formula, symmetry, theory, result
V4SrRb2O12, P4/mmm, r2SCAN+rVV10, unit-cell volume 338.8 Å³; number of formula units Z 1
BiTa2Na3O9, P-3m1, r2SCAN, volume of the conventional unit cell 191.4 Å³; number of formula units Z 1